Calculated properties

Crystal, Symmetry, Case, Theory, Adsorption energy of CO by r2SCAN [eV]
monoclinic Pt2LaGe2, P2_1/c, (001)-oriented surface, r²SCAN, -1.199
Rh7B3, P6_3mc, (0001)-oriented surface, r²SCAN, -2.393